Calculated properties

At the DFT (r2SCAN) level, In2S3 (space group R-3c) (at 4 GPa) shows a lowest optical phonon at the zone centre (negative if imaginary) of 66.71 cm⁻¹.

According to DFT (r2SCAN), W5Ta4 (space group C2/m) has a lowest optical phonon at the zone centre (negative if imaginary) of 83.79 cm⁻¹.

At the HSE12s level, MoAlB4 (space group P6/mmm) shows a lowest optical phonon at the zone centre (negative if imaginary) of 150.9 cm⁻¹.

At the DFT (PBEsol) level, Y2O2Te (space group I4/mmm) (at 2.5 GPa) shows a lowest optical phonon at the zone centre (negative if imaginary) of 82.56 cm⁻¹, a mean lattice thermal conductivity at 300 K of 7.457 W/(m K), a lattice thermal conductivity across the c axis at 300 K of 9.312 W/(m K) and a mean lattice thermal conductivity at 300 K with a single isotope of each element of 7.553 W/(m K).

According to DFT (PBEsol), BN (space group F-43m) (+2.25% shear deformation between [110] and [001]) has a lowest optical phonon at the zone centre (negative if imaginary) of 1016 cm⁻¹.

According to DFT (r2SCAN), Ba2BeN2 (space group I4/mmm) (+1.5% uniaxial strain along [100], other dimensions held) has a lowest optical phonon at the zone centre (negative if imaginary) of 73.27 cm⁻¹.

According to DFT (PBEsol), Ta2MoC2Si (space group I4mm) has a lowest optical phonon at the zone centre (negative if imaginary) of 92.48 cm⁻¹.

According to SevenNet-0 (machine-learned potential), TiAgZn (space group P-6m2) (same cell size and shape as HfAgZn) has a lowest optical phonon at the zone centre (negative if imaginary) of 39.98 cm⁻¹.

At the DFT-LDA level, In2GaAsBi2 (space group I-4m2) shows a lowest optical phonon at the zone centre (negative if imaginary) of 27.86 cm⁻¹.

At the DFT (PBEsol) level, BaCd2Sb (space group P4mm) shows a lowest optical phonon at the zone centre (negative if imaginary) of 45.90 cm⁻¹.

At the MACE-MPA-0 (machine-learned potential) level, Sn3Ge5 (space group Cm) (+1% equibiaxial strain in (001)) shows a lowest optical phonon at the zone centre (negative if imaginary) of 46.81 cm⁻¹.

According to DFT (PBEsol), Zr2CoAl8 (space group P4/mmm) has a lowest optical phonon at the zone centre (negative if imaginary) of 118.2 cm⁻¹, a resistivity from phonons at 300 K (in the basal plane) of 11.48 μΩ cm, a resistivity from phonons at 300 K (along c) of 28.01 μΩ cm, an electron-phonon coupling constant λ of 0.287 and an electrons' mean free path at 300 K of 13.01 nm.

At the DFT (r2SCAN) level, Rh2CdHg3 (space group Cmmm) (-1.5% uniaxial strain along [010]) shows a lowest optical phonon at the zone centre (negative if imaginary) of 60.92 cm⁻¹.

At the HSE06+D3(BJ) level, ZrPt2S2Se4 (space group P3m1) shows a lowest optical phonon at the zone centre (negative if imaginary) of 35.66 cm⁻¹.

According to DFT (PBEsol), TiCuZnIn (space group F-43m) has a lowest optical phonon at the zone centre (negative if imaginary) of 131.7 cm⁻¹, an electron-phonon coupling constant λ of 0.267 and an electrons' mean free path at 300 K of 6.608 nm.

At the DFT (PBEsol) level, CoSn2 (space group I4/mcm) (uniaxial [110] strain of +3%, laterally clamped) shows a lowest optical phonon at the zone centre (negative if imaginary) of 96.78 cm⁻¹.

At the hybrid DFT (HSE06) level, Pb2SSe (space group I41/amd) (at 2 GPa) shows a lowest optical phonon at the zone centre (negative if imaginary) of 26.41 cm⁻¹.

At the hybrid DFT (HSE06) level, SrSiO3 (space group R-3) shows a lowest optical phonon at the zone centre (negative if imaginary) of 143.9 cm⁻¹.

According to DFT (r2SCAN), In2Ga2AlAs5 (space group Imm2) has a lowest optical phonon at the zone centre (negative if imaginary) of 49.35 cm⁻¹, a mean lattice thermal conductivity at 300 K of 15.58 W/(m K) and a mean lattice thermal conductivity at 300 K with a single isotope of each element of 15.66 W/(m K).

At the rVV10 level, Hg2Br3I (space group Cm) (at 0.5 GPa) shows a lowest optical phonon at the zone centre (negative if imaginary) of 16.54 cm⁻¹.

According to PET-MAD-S 1.6 (machine-learned potential), BaCaLi2P2 (space group P-3m1) has a lowest optical phonon at the zone centre (negative if imaginary) of 84.37 cm⁻¹, a mean lattice thermal conductivity at 300 K of 1.529 W/(m K), a lattice thermal conductivity across the c axis at 300 K of 1.810 W/(m K), a lattice thermal conductivity along the c axis at 300 K of 0.967 W/(m K) and a mean lattice thermal conductivity at 300 K with a single isotope of each element of 1.547 W/(m K).

At the DFT (PBEsol) level, BaNi4O7 (space group P63/m) shows a lowest optical phonon at the zone centre (negative if imaginary) of 57.25 cm⁻¹.

According to DFT (r2SCAN), CsNa2BiBr6 (space group R3) has a lowest optical phonon at the zone centre (negative if imaginary) of 29.43 cm⁻¹, a mean electronic relative permittivity of 3.227, a long-wavelength refractive index (mean over directions) of 1.796 and a birefringence (extraordinary less ordinary index) of -0.017.

According to DFT (PBEsol), MgCd2HgS4 (space group Pm) (uniaxial [001] strain of +2.4%, laterally clamped) has a lowest optical phonon at the zone centre (negative if imaginary) of 31.16 cm⁻¹.